DFT results

| crystal | symmetry | case | theory | remark | result |
|---|---|---|---|---|---|
| Sr3Pd2O6 | C2/c | calculated at 600 K | r2SCAN | - | lattice thermal conductivity along the a axis 2.9 W/m·K; κ_L along b 1.9 W/m·K; lattice thermal conductivity along the c axis 3.0 W/m·K |
| MgMnO3 | Pnma | calculated at 300 K | r2SCAN+U | - | κ_lat 7.2 W/m·K; isotopically pure κ_ph 7.3 W/m·K; lattice thermal conductivity at a grain size of 100 nm 5.1 W/m·K; lattice thermal diffusivity (D_lat) 2.2 mm²/s; constant-volume heat capacity 3.30 MJ/(m³ K); heat-capacity-weighted mean anharmonic linewidth relative to frequency (%) 2.2 |
| BeB2C2 | Pmmn | calculated at 600 K | r2SCAN | - | lattice thermal conductivity along the a axis 68 W/m·K; κ_L along b 15 W/m·K; lattice thermal conductivity along the c axis 66 W/m·K |
| GaOCl | Pmmn | calculated at 600 K | r2SCAN+rVV10 | - | lattice thermal conductivity along the a axis 6.8 W/m·K |
| SrY2S4 | Pnma | calculated at 600 K | r2SCAN | - | κ_lat 1.3 W/m·K; isotopically pure κ_ph 1.3 W/m·K; lattice thermal conductivity at a grain size of 100 nm 1.1 W/m·K; lattice thermal diffusivity (D_lat) 0.79 mm²/s; constant-volume heat capacity 1.65 MJ/(m³ K); heat-capacity-weighted mean anharmonic linewidth relative to frequency (%) 4.4 |
| Sr4OBr6 | P63mc | at 300 K | r2SCAN+rVV10 | - | κ_lat 0.83 W/m·K; isotopically pure κ_ph 0.84 W/m·K; lattice thermal conductivity at a grain size of 100 nm 0.71 W/m·K; lattice thermal diffusivity (D_lat) 0.60 mm²/s; constant-volume heat capacity 1.39 MJ/(m³ K); heat-capacity-weighted mean anharmonic linewidth relative to frequency (%) 3.1 |
| Ba3ZrIr2O9 | P63/mmc | at 300 K | r2SCAN | - | κ_lat 4.6 W/m·K; isotopically pure κ_ph 4.7 W/m·K; lattice thermal conductivity at a grain size of 100 nm 3.2 W/m·K; lattice thermal diffusivity (D_lat) 1.9 mm²/s; constant-volume heat capacity 2.41 MJ/(m³ K); heat-capacity-weighted mean anharmonic linewidth relative to frequency (%) 1.4 |
| RbY(SeO3)2 | Pnma | calculated at 300 K | r2SCAN | - | κ_lat 1.1 W/m·K; isotopically pure κ_ph 1.2 W/m·K; lattice thermal conductivity at a grain size of 100 nm 1.0 W/m·K; lattice thermal diffusivity (D_lat) 0.62 mm²/s; constant-volume heat capacity 1.85 MJ/(m³ K); heat-capacity-weighted mean anharmonic linewidth relative to frequency (%) 4.6 |
| Ca2Mo3O8 | P-1 | calculated at 300 K | r2SCAN+U | - | κ_lat 7.7 W/m·K; isotopically pure κ_ph 7.8 W/m·K; lattice thermal conductivity at a grain size of 100 nm 5.0 W/m·K; lattice thermal diffusivity (D_lat) 3.2 mm²/s; constant-volume heat capacity 2.39 MJ/(m³ K); heat-capacity-weighted mean anharmonic linewidth relative to frequency (%) 1.6 |
| CaPdF6 | P-31c | calculated at 300 K | r2SCAN | - | lattice thermal conductivity along the a axis 1.4 W/m·K; κ_L along b 1.4 W/m·K; lattice thermal conductivity along the c axis 2.7 W/m·K |
| MgGaAlO4 | P4122 | calculated at 600 K | r2SCAN | - | lattice thermal conductivity along the a axis 11 W/m·K; κ_L along b 11 W/m·K; lattice thermal conductivity along the c axis 12 W/m·K |
| Be2GeSiAs4 | I-4 | calculated at 600 K | r2SCAN | - | lattice thermal conductivity along the a axis 26 W/m·K; κ_L along b 26 W/m·K; lattice thermal conductivity along the c axis 25 W/m·K |
| LaV3O9 | P21/m | calculated at 600 K | r2SCAN | - | κ_lat 1.4 W/m·K; isotopically pure κ_ph 1.4 W/m·K; lattice thermal conductivity at a grain size of 100 nm 1.3 W/m·K; lattice thermal diffusivity (D_lat) 0.50 mm²/s; constant-volume heat capacity 2.81 MJ/(m³ K); heat-capacity-weighted mean anharmonic linewidth relative to frequency (%) 6.5 |
| Ba3Sc2O5S | P4/mmm | at 600 K | r2SCAN | - | lattice thermal conductivity along the a axis 2.3 W/m·K; κ_L along b 2.3 W/m·K; lattice thermal conductivity along the c axis 1.0 W/m·K |
| Ba2Ca2Sb2O | I4/mmm | calculated at 600 K | r2SCAN+rVV10 | - | κ_lat 1.6 W/m·K; isotopically pure κ_ph 1.6 W/m·K; lattice thermal conductivity at a grain size of 100 nm 1.2 W/m·K; lattice thermal diffusivity (D_lat) 1.2 mm²/s; constant-volume heat capacity 1.36 MJ/(m³ K); heat-capacity-weighted mean anharmonic linewidth relative to frequency (%) 7.4 |
| stibioclaudetite (SbAsO3) | P21/c | calculated at 300 K | r2SCAN+rVV10 | - | κ_lat 2.3 W/m·K; isotopically pure κ_ph 2.3 W/m·K; lattice thermal conductivity at a grain size of 100 nm 1.9 W/m·K; lattice thermal diffusivity (D_lat) 1.1 mm²/s; constant-volume heat capacity 2.04 MJ/(m³ K); heat-capacity-weighted mean anharmonic linewidth relative to frequency (%) 2.2 |
| CuSiAsS | R3m | calculated at 600 K | r2SCAN | - | lattice thermal conductivity along the a axis 7.1 W/m·K; κ_L along b 7.1 W/m·K; lattice thermal conductivity along the c axis 4.8 W/m·K |
| Ag2GaBO4 | I-4 | at 300 K | r2SCAN | - | κ_lat 1.4 W/m·K; isotopically pure κ_ph 1.4 W/m·K; lattice thermal conductivity at a grain size of 100 nm 1.3 W/m·K; lattice thermal diffusivity (D_lat) 0.54 mm²/s; constant-volume heat capacity 2.68 MJ/(m³ K); heat-capacity-weighted mean anharmonic linewidth relative to frequency (%) 5.0 |
| MgMn2(PO4)2 | P-1 | at 300 K | r2SCAN+U | - | lattice thermal conductivity along the a axis 4.5 W/m·K; κ_L along b 4.6 W/m·K; lattice thermal conductivity along the c axis 3.7 W/m·K |
| CrON | C2/m | calculated at 300 K | r2SCAN | - | lattice thermal conductivity along the a axis 34 W/m·K; κ_L along b 33 W/m·K; lattice thermal conductivity along the c axis 42 W/m·K |
| MgFe(CO3)2 | P-1 | at 600 K | r2SCAN+U | - | lattice thermal conductivity along the a axis 5.1 W/m·K; κ_L along b 4.9 W/m·K; lattice thermal conductivity along the c axis 4.5 W/m·K |
| AlVW2O8 | P2/c | calculated at 600 K | r2SCAN+U | - | κ_lat 5.2 W/m·K; isotopically pure κ_ph 5.2 W/m·K; lattice thermal conductivity at a grain size of 100 nm 3.9 W/m·K; lattice thermal diffusivity (D_lat) 1.4 mm²/s; constant-volume heat capacity 3.63 MJ/(m³ K); heat-capacity-weighted mean anharmonic linewidth relative to frequency (%) 2.8 |
| LaMoO4 | Cmcm | at 300 K | r2SCAN+U | - | lattice thermal conductivity along the a axis 8.2 W/m·K; κ_L along b 2.8 W/m·K; lattice thermal conductivity along the c axis 4.3 W/m·K |
| ZnBeTe2 | I-42d | calculated at 600 K | r2SCAN+rVV10 | - | κ_lat 7.4 W/m·K; isotopically pure κ_ph 7.5 W/m·K; lattice thermal conductivity at a grain size of 100 nm 3.8 W/m·K; lattice thermal diffusivity (D_lat) 4.6 mm²/s; constant-volume heat capacity 1.60 MJ/(m³ K); heat-capacity-weighted mean anharmonic linewidth relative to frequency (%) 1.6 |
| KGeON | Pca21 | at 600 K | r2SCAN | - | κ_lat 2.2 W/m·K; isotopically pure κ_ph 2.2 W/m·K; lattice thermal conductivity at a grain size of 100 nm 1.8 W/m·K; lattice thermal diffusivity (D_lat) 0.87 mm²/s; constant-volume heat capacity 2.51 MJ/(m³ K); heat-capacity-weighted mean anharmonic linewidth relative to frequency (%) 4.6 |
| Cu2GaAlTe4 | I-42m | at 300 K | r2SCAN+rVV10 | - | lattice thermal conductivity along the a axis 13 W/m·K; κ_L along b 13 W/m·K; lattice thermal conductivity along the c axis 11 W/m·K |
| TaO2I | Cmcm | calculated at 600 K | r2SCAN+rVV10 | - | lattice thermal conductivity along the a axis 9.6 W/m·K; κ_L along b 0.74 W/m·K; lattice thermal conductivity along the c axis 7.3 W/m·K |
| Ga8BiAs7 | F-43m | at 600 K | r2SCAN | - | κ_lat 8.3 W/m·K; isotopically pure κ_ph 8.4 W/m·K; lattice thermal conductivity at a grain size of 100 nm 4.9 W/m·K; lattice thermal diffusivity (D_lat) 4.9 mm²/s; constant-volume heat capacity 1.71 MJ/(m³ K); heat-capacity-weighted mean anharmonic linewidth relative to frequency (%) 1.3 |
| Al2SiS | I-42d | at 300 K | r2SCAN | - | lattice thermal conductivity along the a axis 24 W/m·K; κ_L along b 24 W/m·K; lattice thermal conductivity along the c axis 24 W/m·K |
| Mn2(HPO3)F2 | Pnma | at 300 K | r2SCAN+U | - | κ_lat 3.4 W/m·K; isotopically pure κ_ph 3.4 W/m·K; lattice thermal conductivity at a grain size of 100 nm 2.6 W/m·K; lattice thermal diffusivity (D_lat) 1.4 mm²/s; constant-volume heat capacity 2.44 MJ/(m³ K); heat-capacity-weighted mean anharmonic linewidth relative to frequency (%) 2.4 |
| Mn6SbO12 | R-3 | at 300 K | r2SCAN+U | metallic, and in good metals electrons carry most of the heat; the lattice part leaves out scattering by electrons, so may be too high | lattice thermal conductivity along the a axis 3.2 W/m·K; κ_L along b 3.2 W/m·K; lattice thermal conductivity along the c axis 2.5 W/m·K |
| Cu2CdSnSe3S | Cm | calculated at 300 K | r2SCAN | - | κ_lat 4.9 W/m·K; isotopically pure κ_ph 4.9 W/m·K; lattice thermal conductivity at a grain size of 100 nm 2.0 W/m·K; lattice thermal diffusivity (D_lat) 3.0 mm²/s; constant-volume heat capacity 1.66 MJ/(m³ K); heat-capacity-weighted mean anharmonic linewidth relative to frequency (%) 3.9 |